| Compound | Symmetry | Method | Result |
|---|---|---|---|
| Ga4SnSb2Te | I-42m | r²SCAN+rVV10 | root-mean-square displacement of Ga along one axis at 298 K 0.114 Å; root-mean-square displacement of Sn along one axis at 298 K 0.108 Å; root-mean-square displacement of Sb along one axis at 298 K 0.104 Å; root-mean-square displacement of Te along one axis at 298 K 0.102 Å |
| Bi2Ge3O9 | P6_3/m | DFT (r2SCAN) | root-mean-square displacement of Bi along one axis at 298 K 0.091 Å; root-mean-square displacement of Ge along one axis at 298 K 0.079 Å; root-mean-square displacement of O along one axis at 298 K 0.126 Å |
| Nd2SiO5 | P21/c | DFT (r2SCAN) | root-mean-square displacement of Nd along one axis at 298 K 0.069 Å; root-mean-square displacement of Si along one axis at 298 K 0.066 Å; root-mean-square displacement of O along one axis at 298 K 0.086 Å |
| HfCoP | Pnma | DFT (r2SCAN) | root-mean-square displacement of Hf along one axis at 298 K 0.054 Å; root-mean-square displacement of Co along one axis at 298 K 0.062 Å; root-mean-square displacement of P along one axis at 298 K 0.059 Å |
| La2CrO6 | C2/c | DFT (r2SCAN) | root-mean-square displacement of La along one axis at 298 K 0.077 Å; root-mean-square displacement of Cr along one axis at 298 K 0.078 Å; root-mean-square displacement of O along one axis at 298 K 0.110 Å |
| BaGa2Se4 | Cccm | r²SCAN+rVV10 | root-mean-square displacement of Ba along one axis at 298 K 0.121 Å; root-mean-square displacement of Ga along one axis at 298 K 0.111 Å; root-mean-square displacement of Se along one axis at 298 K 0.113 Å |
| rock-salt YSe | Fm-3m | DFT (r2SCAN) | root-mean-square displacement of Y along one axis at 298 K 0.101 Å; root-mean-square displacement of Se along one axis at 298 K 0.087 Å |
| KZnAs | P6_3/mmc | r²SCAN+rVV10 | root-mean-square displacement of K along one axis at 298 K 0.132 Å; root-mean-square displacement of Zn along one axis at 298 K 0.104 Å; root-mean-square displacement of As along one axis at 298 K 0.112 Å |
| Sr5Al2As6 | Pbam | r²SCAN+rVV10 | root-mean-square displacement of Sr along one axis at 298 K 0.098 Å; root-mean-square displacement of Al along one axis at 298 K 0.095 Å; root-mean-square displacement of As along one axis at 298 K 0.091 Å |
| zinc-blende Ge0.5Si0.5 | - | DFT (r2SCAN) | root-mean-square displacement of Ge along one axis at 298 K 0.077 Å; root-mean-square displacement of Si along one axis at 298 K 0.078 Å |
| FeAsS | P2_1/c | DFT (r2SCAN) | root-mean-square displacement of Fe along one axis at 298 K 0.050 Å; root-mean-square displacement of As along one axis at 298 K 0.058 Å; root-mean-square displacement of S along one axis at 298 K 0.057 Å |